DFT results

Within HSE06, Mg$_2$Zn$_4$Se$_3$Te$_3$ (space group P3m1) (same cell size and shape as Cd$_2$Zn$_4$Se$_3$Te$_3$) is found to have a calculated minimum direct band gap of 1.549 eV.

Within r2SCAN, Mg$_2$Ir$_2$Si$_3$ (space group C2/m) is found to have a C11 of 233 GPa, a C12 of 83.4 GPa, a C13 of 72.7 GPa, a C22 of 284 GPa, a C23 of 132 GPa and a C33 of 255 GPa.

Cl on S's site in Rb2Pt3S4 (space group Fmmm) was studied in r²SCAN+rVV10 with HSE06 band edges, where its E$_{ZPL}$ (hole capture, initial charge 0) equals 1.21 eV, its reorganisation energy λ for hole capture by a centre of charge 0 equals 0.48 eV, its mean phonon energy ħω for hole capture at q = 0 equals 22 meV, its lower bound on the HR factor for hole capture at charge 0 equals 22.1, its classical activation energy for non-radiative capture of a hole by the defect with charge 0 equals 0.28 eV and its E$_{em}$ (radiative h⁺ capture, initial charge 0) equals 0.73 eV.

Ba$_6$Sb$_2$PN (space group P2$_1$/c) was studied in r²SCAN+rVV10, where its energy separation ΔE to the next valence band equals 0.00 eV.

Within r2SCAN, Pd$_2$Pt$_9$Zn (space group P4/mmm) is found to have a L* (CIELAB colour) of 90, a color coordinate a* of -1, a CIELAB yellow-blue coordinate b* of 6 and a CIELAB chroma C* of 6.

Within HSE06, AgPdF$_4$ (space group C2/m) is found to have a calculated band gap of 1.53 eV.

Within HSEsol, ZrTaIr$_2$ (space group P4/mmm) is found to have a D(E) averaged from about 0.4 eV below to about 0.4 eV above E$_F$ of 0.517 states/eV per atom.

Within r²SCAN+rVV10, a neutral vacancy on the C sublattice (VC) in C$_{20}$H$_{24}$CuN$_{18}$O$_8$ (space group P$\bar{1}$) (under C-rich conditions, 2i site with fractional coordinates 0.42, 0.74, 0.35) is found to have a formation energy of the unrelaxed defect of 8.71 eV and a change in net magnetisation of 0.0 μ_B.

TiV5Au2 (space group P-4m2) was studied in r2SCAN, where its Ti 3d partial density of states at the Fermi level per eV per Ti atom equals 0.55, its V 3d partial density of states at the Fermi level per eV per V atom equals 1.15 and its Au 5d partial density of states at the Fermi level per eV per Au atom equals 0.15.

Within r2SCAN, LaPaN$_2$Te (space group I4mm) (at a temperature of 600 K) is found to have a frequency at 50% cumulative lattice thermal conductivity of 79 1/cm and a frequency at 90% cumulative lattice thermal conductivity of 428 1/cm.

MgNi$_2$O$_4$ (space group I4$_1$/amd) was studied in GW (G₀W₀@HSE06), where its magnitude of the valence-band-edge exchange splitting equals 0.87 eV, its spectral weight of the quasiparticle peak at the VBM equals 0.74 and its quasi-particle pole strength at the conduction band bottom equals 0.72.

ZrO$_2$ (space group P4/n) was studied in r2SCAN, where its Bader volume averaged over Zr sites equals 9.8 Å^3 and its Bader volume averaged over O sites equals 11.5 Å^3.